Computed values

r2SCAN run on N-W-Si glass (41 at.% W and 17 at.% Si, balance N) (remark: a learned potential made the glass; not converged) finished: Seebeck coefficient at 300 K = -1.3 uV/K